Calculated properties

GGA-PBE run on M'-type YTaO4 finished: conventional cell volume = 150.8 Å³, number of formula units Z = 2, volume per atom = 12.57 Å³
PBE+U run on Ag2CoCrO4 (C2/m) finished: unit cell volume = 362.2 Å³, number of atoms in the cell = 32, volume per atom = 11.32 Å³